## Tm5Si2Sb2 [Cmce]
r2SCAN results
imaginary part of the dielectric constant due to interband transitions at 3 eV: 10
imaginary part of the dielectric constant due to interband transitions at 5 eV: 11

## Pd5CaSb3 [Cmcm]
r2SCAN results
imaginary part of the dielectric constant due to interband transitions at 0.5 eV: 67
imaginary part of the dielectric constant due to interband transitions at 0.75 eV: 55
imaginary part of the dielectric constant due to interband transitions at 1 eV: 38
imaginary part of the dielectric constant due to interband transitions at 1.25 eV: 29
imaginary part of the dielectric constant due to interband transitions at 1.5 eV: 24
imaginary part of the dielectric constant due to interband transitions at 2 eV: 15